First-principles data

According to DFT (r2SCAN), Eu₂MgNbO₆ (#14) has an energy above the convex hull of 0.0 meV atom⁻¹, a cohesive energy of the solid of 6.19 eV/atom, a density of states at the Fermi level of 1.01 per eV per atom, an unrenormalised electronic heat capacity coefficient of 23.9 mJ/(mol K²) and a calculated density of 6.96 g/cm³.
According to DFT (r2SCAN), CaLaIr₄Si₄ (#123) has an energy above the convex hull of 4 meV atom⁻¹, a cohesive energy of the solid of 6.39 eV/atom, a density of states at the Fermi level of 0.31 per eV per atom, an unrenormalised electronic heat capacity coefficient of 7.4 mJ/(mol K²), a calculated density of 10.26 g/cm³ and a formation energy E_f calculated with spin–orbit coupling (SOC) of -1.052 eV/atom.
At the PBEsol+DMFT level, the (100) surface of FePdP (P4/nmm) (5.4 Å film) shows an electronic specific-heat coefficient γ of 21.177 mJ/(mol K²).
According to PBEsol+DMFT, Co₄AlIn₂Ge (#47) (biaxial ε∥ = +3%, (001) plane) has an electronic specific-heat coefficient γ of 38.824 mJ/(mol K²).
At the PBEsol+DMFT level, HfCoGe (#62) shows an electronic specific-heat coefficient γ of 6.579 mJ/(mol K²).
At the DFT (r2SCAN) level, Zr₆₂Ni₃₈ metallic glass (at.%) (remark: a learned potential made the glass) shows a density of states at the Fermi level of 0.93 per eV per atom and a γ_band of 2.6 ×10⁻⁴ k_B/K per atom.
According to DFT (r2SCAN), low-temperature argyrodite Li₆PS₅I has a S_vib(50 K) of 36 J/(mol K), a S_vib(100 K) of 107 J/(mol K), a S_vib(200 K) of 238 J/(mol K), a S_vib(298 K) of 341 J/(mol K), a S_vib(600 K) of 547 J/(mol K) and a S_vib(1000 K) of 708 J/(mol K).
At the DFT (r2SCAN) level, FeRh₁₄Zn (#38) shows an energy above the convex hull of 58 meV atom⁻¹, a cohesive energy of the solid of 5.19 eV/atom, a density of states at the Fermi level of 1.18 per eV per atom, an unrenormalised electronic heat capacity coefficient of 44.3 mJ/(mol K²) and a calculated density of 11.88 g/cm³.
At the PBEsol+DMFT level, Hf₃TiCN₃ (#221) shows an electronic specific-heat coefficient γ of 7.672 mJ/(mol K²).
According to r2SCAN+rVV10, amorphous Zn58In42 oxide (remark: a learned potential made the glass) has a vibrational entropy at room temperature of 2.79 k_B per atom and a zero-point energy of 58.0 meV atom⁻¹.
At the r2SCAN, harmonic level, Zr₂Ru (#123) shows an edge wavenumber ratio ν_high/ν_low for the first gap in the r2SCAN lattice vibration spectrum (1 in the absence of a gap) of 1, a r2SCAN ZPE of 29.2 meV atom⁻¹ and a r²SCAN-calculated S_vib at 298 K of 100.8 J/(mol K).
According to PBEsol+DMFT, Mo₂V₂C₃ (#160) (under an applied pressure of 12 GPa) has an electronic specific-heat coefficient γ of 10.955 mJ/(mol K²).
At the DFT (r2SCAN) level, Pt₃As₂ (#15) shows an energy above the convex hull of 46 meV atom⁻¹, a cohesive energy of the solid of 4.88 eV/atom, a density of states at the Fermi level of 0.32 per eV per atom, an unrenormalised electronic heat capacity coefficient of 3.80 mJ/(mol K²), a calculated density of 14.25 g/cm³ and a formation energy E_f calculated with spin–orbit coupling (SOC) of -0.287 eV/atom.
At the DFT (r2SCAN) level, TiRh₅Si (#123) shows an energy above the convex hull of 70 meV atom⁻¹, a cohesive energy of the solid of 5.86 eV/atom, a density of states at the Fermi level of 0.69 per eV per atom, an unrenormalised electronic heat capacity coefficient of 11.34 mJ/(mol K²) and a calculated density of 9.86 g/cm³.
At the DFT (r2SCAN) level, USnN (#129) shows an energy above the convex hull of 0.0 meV atom⁻¹, a cohesive energy of the solid of 5.61 eV/atom, a density of states at the Fermi level of 0.54 per eV per atom, an unrenormalised electronic heat capacity coefficient of 3.84 mJ/(mol K²), a calculated density of 9.98 g/cm³ and a formation energy E_f calculated with spin–orbit coupling (SOC) of -1.139 eV/atom.
At the DFT (r2SCAN) level, Rh2MoO6 (P42/mnm) shows an energy above the convex hull of 0.0 meV atom⁻¹, a cohesive energy of the solid of 5.16 eV/atom, a density of states at the Fermi level of 0.27 per eV per atom, an unrenormalised electronic heat capacity coefficient of 5.76 mJ/(mol K²) and a calculated density of 6.85 g/cm³.